Computed values

YZn2MoO6 (space group Pca21)
functional: r2SCAN
volume of the conventional unit cell (80 atoms): 977.6 Å³
volume per atom: 12.22 Å³

Sc2N (space group R-3m)
functional: PBEsol
volume of the conventional unit cell (hexagonal axes): 282.1 Å³
number of atoms in the cell: 18

LaYOs4 (space group F-43m)
functional: SevenNet-0 (machine-learned potential)
volume of the conventional unit cell (24 atoms): 451.4 Å³

dolomite-type BaTi(BO3)2 (space group R-3)
functional: r2SCAN
volume of the conventional unit cell (hexagonal axes): 360.9 Å³
number of atoms in the cell: 30

Ta5Mo (space group C2/m)
functional: r2SCAN+rVV10
volume of the conventional unit cell: 209.4 Å³
number of formula units Z: 2

LaAu2Cd2 (space group Fmmm)
functional: PBEsol
volume of the conventional unit cell: 454.3 Å³
number of formula units Z: 4

NiSeTe (space group P213)
functional: r2SCAN
volume of the conventional unit cell (Z = 4): 233.6 Å³

RbPb2F5 (space group I4/mcm)
functional: r2SCAN+rVV10
volume of the conventional unit cell (32 atoms): 584.0 Å³

YRh3As (space group I4mm)
functional: r2SCAN
volume of the conventional unit cell (10 atoms): 172.3 Å³

Cu6Ga6Te5Se7 (space group P1)
functional: r2SCAN+rVV10
volume of the conventional unit cell (24 atoms): 569.0 Å³

LaYO3 (space group P3m1)
functional: PBEsol
volume of the conventional unit cell (5 atoms): 73.20 Å³

Be4SiC3N8 (space group C2)
functional: PBEsol
volume of the conventional unit cell: 213.3 Å³
number of atoms in the cell: 32
volume per atom: 6.667 Å³

Cs4CdPb3Br12 (space group Im-3m)
functional: MACE-MPA-0 (machine-learned potential)
volume of the conventional unit cell: 1666 Å³
number of atoms in the cell: 40

ZnCdSSe (space group Cm)
functional: PBEsol
volume of the conventional unit cell: 375.3 Å³
number of atoms in the cell: 16

Ba2PtO2 (space group R-3m)
functional: HSE06
volume of the conventional unit cell (hexagonal axes, 15 atoms): 360.2 Å³

FePdNi2 (space group I4/mmm)
functional: EAM (force field)
volume of the conventional unit cell (Z = 2): 97.77 Å³